Q: What does r2SCAN give for K2B6H6 in Fm-3m?
A: The calculated energy gap is 5.32 eV.

Q: What does r2SCAN+U+rVV10 give for TlAgCo2Br6 in C2/c?
A: The average atomic basin volume of thallium from Bader analysis is 30.8 Å3, the average atomic basin volume of silver from Bader analysis is 21.1 Å3, the average atomic basin volume of cobalt from Bader analysis is 13.9 Å3 and the average atomic basin volume of bromine from Bader analysis is 35.2 Å3.

Q: What does r2SCAN give for PdF3 in P321 (at 300 K)?
A: The Λ_median of heat-carrying phonons is 11 nm, the thermal-conductivity-weighted median phonon group velocity is 2.1 km/s and the κ-weighted median phonon relaxation time is 4.5 ps.

Q: What does HSE06 give for SrTeO3 in P2_1/c?
A: The calculated Eg^dir is 5.11 eV.

Q: What does r2SCAN+rVV10 give for CsCeS2 in P6_3/mmc?
A: The atomic volume is 31.4 Å³ per atom.

Q: What does r2SCAN give for Sc2Ti2Ge2N in I4/mmm?
A: The Ti NQCC (absolute value) is 60.4 MHz, the highest zero-field quadrupole resonance frequency of the Ti nuclei is 13.0 MHz, the Ge-site Vzz is -2.60 ×10²¹ V/m², the asymmetry parameter η of the Ge EFG tensor is 0.06, the Ge NQCC (absolute value) is 12.3 MHz and the highest zero-field quadrupole resonance frequency of the Ge nuclei is 2.06 MHz.

Task: estimate the r2SCAN+rVV10 result for C16H13BrN2O5Pd in P-1.
Answer: average atomic basin volume of nitrogen from Bader analysis 11.9 Å3, average atomic basin volume of hydrogen from Bader analysis 6.5 Å3, average atomic basin volume of palladium from Bader analysis 19.4 Å3, average atomic basin volume of carbon from Bader analysis 8.9 Å3, average atomic basin volume of oxygen from Bader analysis 14.8 Å3 and average atomic basin volume of bromine from Bader analysis 39.1 Å3

Q: What does r2SCAN give for DyTiO3Cl in C2/m?
A: The compression modulus is 103 GPa.

Task: estimate the r2SCAN+U result for Bi2FePdO6 in P2_1/c.
Answer: Fe spin moment magnitude (with SOC) 3.86 Bohr magnetons and Pd spin moment magnitude (with SOC) 0.51 Bohr magnetons

Q: What does r2SCAN+rVV10 give for the 119Sn Mössbauer resonance in USn2S5 in C2/c?
A: The tin isomer shift referenced to SnO2 or CaSnO3 is 3.57 mm/s, the Mössbauer quadrupole splitting of tin is 0.22 mm/s, the Sn-site Vzz is 2.30 ×10²¹ V/m² and the asymmetry parameter η of the Sn EFG tensor is 0.99.

Task: estimate the r2SCAN+rVV10 result for MoSn3As6 in P21.
Answer: ρ 6.69 g cm⁻³, energy relative to competing phases 84 meV/atom, cohesive energy per atom 3.54 eV per atom and Fermi-level density of states 0.26 per eV per atom

Task: estimate the r2SCAN+rVV10 result for Rb2TlCdBr6 in P2_1/c.
Answer: Cd-site Vzz 0.93 ×10²¹ V/m² and asymmetry parameter η of the Cd EFG tensor 0.66

Task: estimate the HSE06 result for C18H16N2 in P-1.
Answer: calculated energy gap 2.88 eV

Task: estimate the HSE06 result for Pt on Al's site in amorphous Al2O3 (mean over sites) (remark: this method missed its lab check; a learned potential made the glass).
Answer: vertical charge transition level above the VBM, charge +1 to 0 3.78 eV, +1 → 0 charge transition level below the conduction band bottom, atoms fixed in the relaxed structure of charge state +1 1.69 eV, vertical charge transition level above the VBM, charge 0 to +1 0.11 eV, 0 → +1 charge transition level below the conduction band bottom, atoms fixed in the relaxed structure of charge state 0 5.36 eV, vertical charge transition level above the VBM, charge 0 to -1 4.11 eV and 0 → -1 charge transition level below the conduction band bottom, atoms fixed in the relaxed structure of charge state 0 1.35 eV

Q: What does r2SCAN give for LaSiO in R-3m?
A: The ΔEf is -2.34 eV per atom.

Task: estimate the r2SCAN+SOC result for CrVTe4 in C2/m.
Answer: total spin magnetisation (μ₀M_spin) 0.30 T

Task: estimate the r2SCAN+rVV10 result for BaPbSn2Te4 in P2/m.
Answer: number of electrons in occupied 5p states per Ba atom 6.0, VBM-referenced center of mass of the occupied Ba 5p partial DOS -13.30 eV, number of electrons in occupied 6s states per Pb atom 1.9, VBM-referenced center of mass of the occupied Pb 6s partial DOS -7.88 eV, number of electrons in occupied 6p states per Pb atom 1.8 and number of electrons in occupied 5s states per Sn atom 1.9

Q: What does HSE06 give for YGaPo2 in R-3m?
A: The calculated Eg^dir is 1.02 eV and the calculated SOC-corrected band gap is 0.00 eV.

Q: What does r2SCAN+rVV10 give for the BaMg2Bi2 (0001)/BeO (11-20) interface?
A: The W_sep is 0.38 J m-2, the shortest film–substrate distance is 2.28 angstrom and the interface dipole barrier is 0.80 eV.

Task: estimate the rVV10 result for TaMnPd6 in P4/mmm (remark: doubtful).
Answer: magnetocrystalline anisotropy energy (MAE, easy axis positive) 0.033 meV/atom and magnetocrystalline anisotropy energy density (positive for an easy axis) 0.337 MJ/m³

Q: What does r2SCAN+rVV10 give for amorphous Si64Al20Ti16 oxide (remark: a learned potential made the glass)?
A: The harmonic vibrational heat capacity per unit mass at 100 K is 0.263 J g⁻¹ K⁻¹, the harmonic vibrational heat capacity per unit mass at 150 K is 0.414 J g⁻¹ K⁻¹, the harmonic vibrational heat capacity per unit mass at 200 K is 0.540 J g⁻¹ K⁻¹, the harmonic vibrational heat capacity per unit mass at 250 K is 0.645 J g⁻¹ K⁻¹, the harmonic vibrational heat capacity per unit mass at 300 K is 0.731 J g⁻¹ K⁻¹ and the harmonic vibrational heat capacity per unit mass at 400 K is 0.859 J g⁻¹ K⁻¹.

Q: What does r2SCAN give for the (0001) surface of Ba7Ru4O15Br2 in R-3m?
A: The surface energy σ is 0.14 J m-2.

Task: estimate the r2SCAN+rVV10 result for Bi(HSeO3)(SeO3) in Cc.
Answer: % change in a per 1% change in cell volume 0.14, percent change in lattice parameter b per 1% change in volume 0.47 and axial strain εc (%) at a volume strain of 1% 0.39

Task: estimate the GFN1-xTB (tight binding) result for BN in Fmm2 (+4.5% shear strain between [001] and [100]).
Answer: lowest q = 0 optical phonon frequency ν_opt (minus sign if imaginary) 634.9 1/cm